Computed values

At the r2SCAN level, tetragonal K2Mn5As4 (#115) shows a mass density of 4.32 g/cm³, an energy above the convex hull of competing phases of 8 meV per atom and an energy of cohesion of 3.22 eV per atom. According to r2SCAN+U, monoclinic magnesium chromite (#10) has a mass density of 4.50 g/cm³ and an energy above the convex hull of competing phases of 125 meV per atom. Measurements on MgCr2O4 (spinel, Fd-3m) find a density of 4.41 g/cm³ (specific gravity). According to r2SCAN+rVV10, hexagonal CaIn2Sb2 (#194) has a mass density of 5.37 g/cm³, an energy above the convex hull of competing phases of -16 meV per atom, an energy of cohesion of 3.19 eV per atom and a total DOS at the Fermi energy of 0.03 per eV per atom. At the r2SCAN level, hexagonal KAu2Bi (#194) (ISPIN = 1) shows a mass density of 8.66 g/cm³, an energy of cohesion of 2.69 eV per atom and a total DOS at the Fermi energy of 0.31 per eV per atom. At the r2SCAN level, orthorhombic Ag2BaGeSe4 (#23) shows a mass density of 5.67 g/cm³, an energy above the convex hull of competing phases of -26 meV per atom and an energy of cohesion of 3.57 eV per atom. In experiments on Ag2BaGeSe4 (I222), the density is 5.687 g/cm³ (orthorhombic, calculated from X-ray cell). According to r2SCAN, monoclinic LuMg2S3 (#12) has a mass density of 4.84 g/cm³, an energy above the convex hull of competing phases of 139 meV per atom, an energy of cohesion of 4.46 eV per atom and a total DOS at the Fermi energy of 0.35 per eV per atom. According to r2SCAN, trigonal BaCo2(PO4)2 (#147) has a mass density of 3.71 g/cm³, an energy above the convex hull of competing phases of 27 meV per atom and an energy of cohesion of 5.47 eV per atom. At the r2SCAN+rVV10 level, RbNaO (P4/nmm) shows a mass density of 3.96 g/cm³, an energy above the convex hull of competing phases of -17 meV per atom and an energy of cohesion of 2.87 eV per atom. At the r2SCAN+rVV10 level, rhombohedral Cs5SbBrCl (#160) shows a mass density of 3.67 g/cm³, an energy above the convex hull of competing phases of 130 meV per atom, an energy of cohesion of 2.44 eV per atom and a total DOS at the Fermi energy of 0.18 per eV per atom. According to r2SCAN+U, bartelkeite (PbFeGe3O7(OH)2·H2O) has a mass density of 5.31 g/cm³ and an energy above the convex hull of competing phases of -15 meV per atom. According to r2SCAN, tetragonal Cs2CaF4 (#139) has a mass density of 4.23 g/cm³, an energy above the convex hull of competing phases of -2 meV per atom and an energy of cohesion of 4.49 eV per atom. At the r2SCAN level, tetragonal KBiTi2O6 (#99) shows a mass density of 6.15 g/cm³ and an energy of cohesion of 5.57 eV per atom. Measurements on K0.5Bi0.5TiO3 (alloy, tetragonal, P4mm) find a density of 5.77 g/cm³ (ceramic, 298 K, X-ray density, powder XRD Rietveld).